Calculated properties

- C2SiTi3 MAX phase, Ge_C center, site fraction 1/16: HSE06 substitution energy E_sub 4.4 eV
- B1 CNb, In_Nb center, site fraction 1/16: MACE-MPA-0 (machine-learned potential) substitution energy E_sub 4.6 eV
- CN (Pnnm), Ga_C center, site fraction 1/32: LDA (remark: doubtful: it includes the strain energy of another functional's geometry) substitution energy E_sub 4.5 eV
- Sr2SnO4 (strontium tin oxide) (Cmce), Rh_Sn center, site fraction 1/4: MACE-MPA-0 (machine-learned potential) substitution energy E_sub 3.3 eV